Computed values

r2SCAN+rVV10 run on BeTe2Zn (Pmn21) finished: electron density-of-states effective mass = 0.68 m_0, NC (300 K) = 1.4e+19 per cm³, energy separation to the next conduction band = 0.36 eV, mh* = 0.42 m_0, hole density-of-states effective mass = 0.85 m_0, valence band effective density of states Nv at 300 K = 2e+19 per cm³
r2SCAN+U+rVV10 run on Cl8Mg3Ni (R-3m) finished: electron density-of-states effective mass = 5.3 m_0, NC (300 K) = 3e+20 per cm³, separation between the lowest conduction band and the next one of the same spin = 0.04 eV, mh* = 2.3 m_0, hole density-of-states effective mass = 3.2 m_0, valence band effective density of states Nv at 300 K = 1.4e+20 per cm³
r2SCAN run on As2F14K4Sn (P-1) finished: electron density-of-states effective mass = 3.9 m_0, NC (300 K) = 1.9e+20 per cm³, energy separation to the next conduction band = 0.50 eV, mh* = 22 m_0, hole density-of-states effective mass = 16 m_0, valence band effective density of states Nv at 300 K = 1.6e+21 per cm³
r2SCAN run on Be2Dy2GeO7 (P-421m) finished: electron density-of-states effective mass = 0.49 m_0, NC (300 K) = 8.7e+18 per cm³, energy separation to the next conduction band = 0.88 eV
r2SCAN run on AcO6PdTa (P-31c) finished: electron density-of-states effective mass = 9.3 m_0, NC (300 K) = 7.2e+20 per cm³, energy separation to the next conduction band = 0.00 eV, mh* = 2.8 m_0, hole density-of-states effective mass = 5.9 m_0, valence band effective density of states Nv at 300 K = 3.6e+20 per cm³
r2SCAN run on BiK2O8PW (Ibca) finished: electron density-of-states effective mass = 3.7 m_0, NC (300 K) = 1.8e+20 per cm³, energy separation to the next conduction band = 0.01 eV, mh* = 2.4 m_0, hole density-of-states effective mass = 9.5 m_0, valence band effective density of states Nv at 300 K = 7.4e+20 per cm³
r2SCAN run on B2Mg2O5 (P-1) finished: electron density-of-states effective mass = 0.49 m_0, NC (300 K) = 8.6e+18 per cm³, energy separation to the next conduction band = 1.26 eV, mh* = 5.1 m_0, hole density-of-states effective mass = 9.4 m_0, valence band effective density of states Nv at 300 K = 7.2e+20 per cm³
r2SCAN run on CuAuAl2S4 (I-42m) finished: electron density-of-states effective mass = 0.23 m_0, NC (300 K) = 2.7e+18 per cm³, energy separation to the next conduction band = 1.26 eV, mh* = 1.2 m_0, hole density-of-states effective mass = 2.0 m_0, valence band effective density of states Nv at 300 K = 6.8e+19 per cm³